DFT results

crystal	space group	functional	result
RbBiSTe	R3m	r2SCAN	cell volume V (hexagonal axes) 405.1 Å³; number of formula units Z 3
LaScNi4	P6/mmm	r2SCAN	unit-cell volume 101.0 Å³; number of atoms in the cell 6; volume per atom 16.84 Å³
tetragonal Nb4RuMo3	P4/mmm	PBEsol	cell volume V (Z = 1) 128.9 Å³
tetragonal Al2PAs	P-4m2	optB86b-vdW	unit cell volume 87.65 Å³; number of formula units Z 1
rhombohedral BaMgF2	R-3m	SOGGA	unit cell volume (hexagonal axes, Z = 3) 274.4 Å³
trigonal PbZnSeTe	P3m1	SevenNet-l3i5 (machine-learned potential)	unit-cell volume (4 atoms) 132.7 Å³; volume per atom 33.19 Å³
cubic Ba2ScIrO6	Fm-3m	PBE	cell volume (Z = 4) 551.2 Å³; volume per atom 13.78 Å³
cubic lutetium mononitride	Fm-3m	PBE	unit cell volume (Z = 4) 106.1 Å³
Fe2SiO4	Pnma	r2SCAN+U	unit-cell volume 309.7 Å³; number of formula units Z 4
In3PAs2	Imm2	GFN1-xTB (tight binding)	unit cell volume (12 atoms) 330.1 Å³; volume per atom 27.51 Å³
HfZrS4	P2/m	PBE+D3(BJ)	conventional cell volume (6 atoms) 130.0 Å³; volume per atom 21.66 Å³
hexagonal ThMn2Al3	P6/mmm	r2SCAN	volume of the unit cell (Z = 1) 108.8 Å³
trigonal Ba3Ga3VSi2O14	P321	r2SCAN	unit cell volume (23 atoms) 317.6 Å³
orthorhombic CaPdO3	Cmcm	r2SCAN	volume of the unit cell (20 atoms) 224.2 Å³
tetragonal KGdIr2S6	P4/mmm	PET-OMat-S (machine-learned potential)	unit-cell volume 203.7 Å³; number of formula units Z 1
SrMgPd2Si2	P-3m1	SevenNet-0 (machine-learned potential)	unit cell volume (6 atoms) 118.5 Å³
rhombohedral Ir3S2	R32	r2SCAN	cell volume (hexagonal axes) 240.2 Å³; number of formula units Z 3; volume per atom 16.01 Å³
tetragonal Pd2CdCu3	P4/mmm	PET-OMat-S (machine-learned potential)	volume of the unit cell 86.61 Å³; number of formula units Z 1
wurtzite gallium antimonide	P6_3mc	PBEsol	unit cell volume 114.0 Å³; number of formula units Z 2
monoclinic Na16Pt7TiH16F64	C2/m	r2SCAN	unit cell volume 2367 Å³; number of formula units Z 2
trigonal K3NaSe2O6	P-3	r2SCAN	cell volume 205.2 Å³; number of formula units Z 1
Pd3PtGe4	Pm	HSE06	unit cell volume (8 atoms) 128.7 Å³
tetragonal GeYInSe4	I-4m2	MACE-MPA-0 (machine-learned potential)	unit cell volume 363.1 Å³; number of atoms in the cell 14
orthorhombic W2MoSi6	C222	r2SCAN+rVV10	unit cell volume 238.8 Å³; number of atoms in the cell 18
IrInS	Pmn21	PET-OMat-S (machine-learned potential)	unit cell volume (6 atoms) 114.2 Å³; volume per atom 19.03 Å³
orthorhombic Co2TaAl3	Cmmm	HSE06	unit cell volume 160.2 Å³; number of formula units Z 2; volume per atom 13.35 Å³
orthorhombic Zr3CAs	Cmcm	r2SCAN	unit cell volume (20 atoms) 345.8 Å³
monoclinic MgZnTe2	Pm	r2SCAN	cell volume V 497.9 Å³; number of formula units Z 4
antifluorite sodium selenide	-	r2SCANh	cell volume (Z = 4) 311.8 Å³
cubic indium(I) sulfide	Pn-3m	r2SCAN	cell volume 268.8 Å³; number of atoms in the cell 6; volume per atom 44.79 Å³
monoclinic SrAl6ZrO12	C2	rigid-ion Morse (force field)	unit cell volume (Z = 2) 451.4 Å³; volume per atom 11.28 Å³
cubic cobalt dioxide	Pa-3	r2SCAN	unit-cell volume (Z = 4) 94.20 Å³